DFT results

r2SCAN and r2SCAN+rVV10 run on Ga2Ag2TeSe3 (space group C2, No. 5) (remark: signs depend on the cell's orientation) finished: electronic EO coefficient r32^el = -3.37 pm/V, electronic EO coefficient r43^el = -3.43 pm/V, electronic EO coefficient r63^el = -2.67 pm/V, electronic EO coefficient r52^el = -2.64 pm/V, electronic EO coefficient r41^el = -2.61 pm/V, electronic EO coefficient r12^el = 2.02 pm/V
DFT-r2SCAN run on Au2BaF8 (space group I-4, No. 82) (remark: signs depend on the cell's orientation) finished: electronic EO coefficient r51^el = 0.38 pm/V, electronic EO coefficient r63^el = 0.21 pm/V, electronic EO coefficient r13^el = 0.33 pm/V, electronic EO coefficient r41^el = 0.23 pm/V